DFT results

Formula; Space group; Functional; Net moment [μB per atom]
rhombohedral cesium cadmium scandium fluoride Cs2Cd3ScF12; R-3m; DFT-r2SCAN; 0.05
orthorhombic hafnium arsenide HfAs2; Pnma; r²SCAN+rVV10; 0.00